r2SCAN with hybrid band edges gives the a-BeO/GaN interface (remark: a learned potential made the glass; this method failed a lab check: barrier for electrons) a conduction band discontinuity (barrier for electrons) of 3.134 eV. r2SCAN+rVV10 with HSE06 band edges gives Cu(100)/La$_3$TaO$_7$(100) (remark: this method failed a lab check: a barrier's change between two metals on one substrate) an n-type Schottky barrier of 2.86 eV and a p-type Schottky barrier of 2.07 eV. r2SCAN with HSE06 band edges predicts that a RuSb/Ge(110) stack (remark: this method failed its lab check) has an n-type Schottky barrier of 0.55 eV and a p-type Schottky barrier of 0.10 eV. r2SCAN+rVV10 with HSE06 band edges predicts that Ti$_2$GaC(0001)/hexagonal CdS(10$\bar{1}$0) (remark: this method failed a lab check: a barrier's change between two metals on one substrate) has an n-type Schottky barrier of 0.466 eV and a p-type Schottky barrier of 1.73 eV.